Computed values

With r²SCAN, we obtain for B2 CoGa (Pm-3m, No. 221) a constant-volume heat capacity (Cv, 50 K) of 8.4 J/(mol K), a constant-volume heat capacity (Cv, 100 K) of 27.4 J/(mol K), a constant-volume heat capacity (Cv, 200 K) of 42.2 J/(mol K), a constant-volume heat capacity (Cv, 298 K) of 46.2 J/(mol K), a constant-volume heat capacity (Cv, 600 K) of 49.0 J/(mol K) and a constant-volume heat capacity (Cv, 1000 K) of 49.6 J/(mol K).

With r²SCAN+rVV10, we obtain for triclinic H₉Si₃N (P-1, No. 2) a constant-volume heat capacity (Cv, 50 K) of 35 J/(mol K), a constant-volume heat capacity (Cv, 100 K) of 66 J/(mol K), a constant-volume heat capacity (Cv, 200 K) of 104 J/(mol K), a constant-volume heat capacity (Cv, 298 K) of 140 J/(mol K), a constant-volume heat capacity (Cv, 600 K) of 216 J/(mol K) and a constant-volume heat capacity (Cv, 1000 K) of 265 J/(mol K).

With r²SCAN, we obtain for tetragonal Si₃C (P-4m2, No. 115) a constant-volume heat capacity (Cv, 50 K) of 4.8 J/(mol K), a constant-volume heat capacity (Cv, 100 K) of 20.8 J/(mol K), a constant-volume heat capacity (Cv, 200 K) of 51.6 J/(mol K), a constant-volume heat capacity (Cv, 298 K) of 70.8 J/(mol K), a constant-volume heat capacity (Cv, 600 K) of 90.8 J/(mol K) and a constant-volume heat capacity (Cv, 1000 K) of 96.4 J/(mol K).

With r²SCAN+rVV10, we obtain for rhombohedral ordered Cd₀.₅Zn₀.₅Se (R3m, No. 160) a constant-volume heat capacity (Cv, 50 K) of 19.4 J/(mol K), a constant-volume heat capacity (Cv, 100 K) of 35.4 J/(mol K), a constant-volume heat capacity (Cv, 200 K) of 45.2 J/(mol K), a constant-volume heat capacity (Cv, 298 K) of 47.8 J/(mol K), a constant-volume heat capacity (Cv, 600 K) of 49.4 J/(mol K) and a constant-volume heat capacity (Cv, 1000 K) of 49.6 J/(mol K).

With r²SCAN, we obtain for rhombohedral Sr₃SmRhO₆ (R-3c, No. 167) a constant-volume heat capacity (Cv, 50 K) of 42 J/(mol K), a constant-volume heat capacity (Cv, 100 K) of 111 J/(mol K), a constant-volume heat capacity (Cv, 200 K) of 194 J/(mol K), a constant-volume heat capacity (Cv, 298 K) of 230 J/(mol K), a constant-volume heat capacity (Cv, 600 K) of 262 J/(mol K) and a constant-volume heat capacity (Cv, 1000 K) of 270 J/(mol K).

With r²SCAN, we obtain for hexagonal tantalum disilicide (TaSi2) a constant-volume heat capacity (Cv, 50 K) of 8.4 J/(mol K), a constant-volume heat capacity (Cv, 100 K) of 29.7 J/(mol K), a constant-volume heat capacity (Cv, 200 K) of 55.5 J/(mol K), a constant-volume heat capacity (Cv, 298 K) of 64.8 J/(mol K), a constant-volume heat capacity (Cv, 600 K) of 72.0 J/(mol K) and a constant-volume heat capacity (Cv, 1000 K) of 73.8 J/(mol K). In the lab, TaSi2 (P6422) shows a heat capacity of 65.34 J/(mol K) (298.15 K).

With r²SCAN, we obtain for La3GaOS5 (Pnma) a constant-volume heat capacity (Cv, 50 K) of 62 J/(mol K), a constant-volume heat capacity (Cv, 100 K) of 139 J/(mol K), a constant-volume heat capacity (Cv, 200 K) of 206 J/(mol K), a constant-volume heat capacity (Cv, 298 K) of 228 J/(mol K), a constant-volume heat capacity (Cv, 600 K) of 244 J/(mol K) and a constant-volume heat capacity (Cv, 1000 K) of 247 J/(mol K).

With r²SCAN, we obtain for rhombohedral Y(HCO₂)₃ (yttrium triformate) (R3m, No. 160) a constant-volume heat capacity (Cv, 50 K) of 26 J/(mol K), a constant-volume heat capacity (Cv, 100 K) of 84 J/(mol K), a constant-volume heat capacity (Cv, 200 K) of 144 J/(mol K), a constant-volume heat capacity (Cv, 298 K) of 173 J/(mol K), a constant-volume heat capacity (Cv, 600 K) of 233 J/(mol K) and a constant-volume heat capacity (Cv, 1000 K) of 273 J/(mol K).

With r²SCAN+U, we obtain for monoclinic NiTi₂O₅ (C2/c, No. 15) a constant-volume heat capacity (Cv, 50 K) of 12.0 J/(mol K), a constant-volume heat capacity (Cv, 100 K) of 48.8 J/(mol K), a constant-volume heat capacity (Cv, 200 K) of 113.6 J/(mol K), a constant-volume heat capacity (Cv, 298 K) of 148.0 J/(mol K), a constant-volume heat capacity (Cv, 600 K) of 184.0 J/(mol K) and a constant-volume heat capacity (Cv, 1000 K) of 193.6 J/(mol K).

With r²SCAN+U, we obtain for NaCrF4 (P21/c) a constant-volume heat capacity (Cv, 50 K) of 21.0 J/(mol K), a constant-volume heat capacity (Cv, 100 K) of 58.2 J/(mol K), a constant-volume heat capacity (Cv, 200 K) of 103.2 J/(mol K), a constant-volume heat capacity (Cv, 298 K) of 123.6 J/(mol K), a constant-volume heat capacity (Cv, 600 K) of 142.2 J/(mol K) and a constant-volume heat capacity (Cv, 1000 K) of 147.0 J/(mol K).

Calculations on spinel zinc manganese oxide (ZnMn2O4) with r²SCAN+U yield a constant-volume heat capacity (Cv, 50 K) of 14.7 J/(mol K), a constant-volume heat capacity (Cv, 100 K) of 49.0 J/(mol K), a constant-volume heat capacity (Cv, 200 K) of 103.6 J/(mol K), a constant-volume heat capacity (Cv, 298 K) of 133.0 J/(mol K), a constant-volume heat capacity (Cv, 600 K) of 161.7 J/(mol K) and a constant-volume heat capacity (Cv, 1000 K) of 170.1 J/(mol K).

Calculations on orthorhombic TaNiS₅ (Cmcm, No. 63) with r²SCAN+rVV10 yield a constant-volume heat capacity (Cv, 50 K) of 25.2 J/(mol K), a constant-volume heat capacity (Cv, 100 K) of 75.6 J/(mol K), a constant-volume heat capacity (Cv, 200 K) of 135.1 J/(mol K), a constant-volume heat capacity (Cv, 298 K) of 154.7 J/(mol K), a constant-volume heat capacity (Cv, 600 K) of 169.4 J/(mol K) and a constant-volume heat capacity (Cv, 1000 K) of 172.9 J/(mol K).